Calculated properties

Compound; Symmetry; Case; measured; Method; Remark; Result
Se2O2F2; C2; -; -; r²SCAN+rVV10; -; "formation energy relative to the convex hull 122 meV atom⁻¹; E_coh 3.19 eV/atom; mass density 4.03 g/cm³"
Rh3CoMg4Si2; Amm2; -; -; DFT-HSE06; doubtful: it includes the strain energy of another functional's geometry; E_form -0.60 eV/atom
Cu3POSe3; Cm; -; -; DFT-r2SCAN; -; "modulus of elasticity in shear 22.5 GPa; Young's modulus 58.9 GPa; Poisson's ratio ν 0.31; mass density 5.22 g/cm³; B 49.2 GPa; universal anisotropy 1.7"
ZnCaSrAsP; Cmc2_1; -; -; DFT-r2SCAN; -; E_form -1.18 eV/atom
Sn2TeSe6; C2/m; -; -; DFT-HSE06; -; "calculated minimum direct band gap 1.372 eV; hole eff. mass (directional harmonic avg.) 0.496 m₀"
P4/nmm BiOCl(001) on I-42d MgGeP2(100); -; -; -; r²SCAN+rVV10 with HSE06 band edges; -; "valence band discontinuity ΔE_v (positive if higher in BiOCl) -2.51 eV; conduction band discontinuity ΔE_c (positive if higher in BiOCl) -1.24 eV"
cubic perovskite MnRbCl3; -; -; MnRbCl3 (hexagonal, P63/mmc): refractive index = 1.6869 (at 643.3 nm, in the basal plane); DFT-HSE06; -; "clamped-ion dielectric permittivity ε(∞) 2.98; refractive index n 1.73; birefringence magnitude 0.000; sub-bandgap reflectance 0.071; electronic polarisability 12.4 Å³ per formula unit"
Bi2Ba2O7; Imma; -; -; MACE-MPA-0 (machine-learned potential); -; mean atomic volume 17.3 Å3/atom
YbPuGe2O7; C2; -; -; r²SCAN+U; -; O-2p N(E_F) per eV per O atom 0.031
AgBaSi; -; (11-20)-cut slab, around 11 Å in thickness, indices relative to the ordered structure's axes, outermost Ag exchanged for Zn; -; vdW-DF3-opt1; -; DOS within ~0.2 eV of E_F 0.579 states/eV per atom
Ga6LaCa2; P6/mmm; -; -; DFT-r2SCAN; metallic, and in good metals electrons carry most of the heat; "bulk/shear modulus ratio 1.28; longitudinal sound velocity 4.89 km s⁻¹; shear sound velocity 3.02 km s⁻¹; average sound velocity 3.34 km s⁻¹; θ_Debye 348 K; theoretical minimum κ_L 0.75 W/m·K"
K3CrC6N6; P2_1/c; -; density = 1.71 g/cm³; DFT-r2SCAN; -; "formation energy relative to the convex hull 158 meV atom⁻¹; E_coh 5.26 eV/atom; mass density 1.77 g/cm³"
PbFBr; Cmcm; started as P21/m; -; HSE06+BSE; -; "binding energy of the lowest zero-momentum exciton 0.651 eV; excitation energy of the lowest-lying bright excitonic state 3.128 eV; index of refraction at 589 nm (excitons included) 2.570"
Ca3C3Se; P-6m2; -; -; DFT-HSE06; -; "clamped-ion dielectric permittivity ε(∞) 5.03; refractive index n 2.24; birefringence magnitude 0.369; sub-bandgap reflectance 0.147; electronic polarisability 18.2 Å³ per formula unit"
ZrTi6Bi6; P6/mmm; -; -; DFT-r2SCAN; -; "ε_2^inter(3 eV) 16; ε_2^inter(5 eV) 13"
a-(SnO2)0.701(In2O3)0.299; -; -; -; r²SCAN+rVV10; a learned potential made the glass; "optical dielectric constant 4.36; zero-frequency dielectric constant 15.6"
Ca3SeS2; P-3m1; La_{Ca}, 2d site at (1/3, 2/3, 0.33), at the chemical potential limit minimizing the defect formation energy; -; r²SCAN with HSE06 band edges; -; formation energy with the Fermi level at midgap -0.68 eV
Cd2Mg2S2TeSe; Pm; -; -; DFT-HSE06; -; "strong-absorption onset (α = 10 μm⁻¹) 3.918 eV; reflectance at 589 nm 16.05 %; refractive index n (λ = 589 nm) 2.337; 589 nm extinction coefficient 0.002; refractive index n (λ = 193 nm) 2.335; 193 nm extinction coefficient 1.399"
InCu2Ca; Pmma; -; -; DFT-r2SCAN; -; resistivity–mean free path product along the worst axis 17.2 ×10⁻¹⁶ Ω m²
Ba2P2Se6; P21/c; N on Se's site, site 4e at 0.15 0.2 0.96; -; DFT-HSE06; -; "(0/+) thermodynamic transition level above the valence band edge 0.39 eV; donor ionization energy (0/+) 2.75 eV; acceptor ionization energy (−/0) 0.95 eV; (−/0) thermodynamic transition level below the conduction band edge 2.18 eV"
CaTiP2O8; C2/m; conduction electrons; -; HSE06 + spin-orbit coupling; -; "Seebeck coefficient S at T = 900 K and doping concentration 1e+18 cm⁻³ -801 μV/K; Seebeck coefficient S at T = 900 K and doping concentration 1e+19 cm⁻³ -602 μV/K; Seebeck coefficient S at T = 900 K and doping concentration 1e+20 cm⁻³ -404 μV/K; Seebeck coefficient S at T = 900 K and doping concentration 1e+21 cm⁻³ -202 μV/K"
YHfPt4Ga2; P-6m2; -; -; DFT-r2SCAN; -; "closest Pt–Ga contact distance 2.57 Å; closest Hf–Pt contact distance 2.84 Å; closest Y–Pt contact distance 2.94 Å"
CdIrSr2; Cm; -; -; DFT-HSE06; -; mean atomic volume 35.9 Å3/atom
Ti3Zn2O8; P6_3mc; -; -; r²SCAN+rVV10; -; net magnetic moment μ 0.00 μ_B/atom